First-principles data

At the DFT (r2SCAN) level, Mn3CuFe2Ge6 (C2/m) shows a cell volume V (24 atoms) of 361.1 Å³. At the r²SCAN+rVV10 level, AcHg2In (#225) shows a cell volume V of 434.2 Å³ and a number of formula units Z of 4. According to DFT (r2SCAN), Ag5Te4 (#87) has a cell volume V of 443.7 Å³ and a number of formula units Z of 2. At the DFT (r2SCAN) level, AlLiS4Zn2 (#7) shows a volume of the conventional unit cell of 313.8 Å³ and a number of atoms in the cell of 16. According to r²SCAN+D4, monoclinic GeP has a unit cell volume of 517.0 Å³ and a number of formula units Z of 12. According to AM05, La2MnNZn (#123) has a unit cell volume of 100.3 Å³ and a number of formula units Z of 1. At the PET-OMat-S (machine-learned potential) level, Ca2O6ScTa (#123) shows a unit cell volume of 131.9 Å³, a number of atoms in the cell of 10 and a volume per atom of 13.19 Å³. At the DFT (r2SCAN) level, B3Co7Gd2 (#191) shows a unit cell volume (Z = 2) of 279.1 Å³. At the DFT (r2SCAN) level, AlGeTi3 (#221) shows a cell volume V (5 atoms) of 100.6 Å³. According to DFT (r2SCAN), LuO9Sc2Y3 (#156) has a cell volume of 189.0 Å³ and a number of atoms in the cell of 15. According to DFT-PBEsol, AcN (#186) has a unit cell volume of 96.94 Å³ and a number of atoms in the cell of 4. At the DFT-PBEsol level, SnTe4Zn3 (#221) shows a volume of the unit cell (8 atoms) of 198.5 Å³.